Computed values

ordered Hg₀.₅Zn₀.₅Se (No. 33), Se monovacancy (V_Se), site 4a: 0.1 0.14 0.61 by DD-RSH-CAM (remark: further charges may be stable) → transition level above valence band (+2/0) 0.94 eV, transition level below conduction band (+2/0) 0.52 eV
HfZr3O8 (P1), interstitial H by DD-RSH-CAM → transition level above valence band (+1/-1) 4.69 eV, transition level below conduction band (+1/-1) 1.86 eV
ordered Mg₀.₅Zn₀.₅Te (No. 115), N replacing Te (N_Te) by r2SCAN+rVV10 with HSE06 band edges (remark: further charges may be stable) → transition level above valence band (0/-1) 0.25 eV, transition level below conduction band (0/-1) 2.30 eV
Lu₂SrO₄ (No. 62), Lu self-interstitial (Luᵢ) by DFT-HSE06 → transition level above valence band (+3/+1) 4.44 eV, transition level below conduction band (+3/+1) 0.86 eV, transition level above valence band (+1/0) 4.66 eV, transition level below conduction band (+1/0) 0.64 eV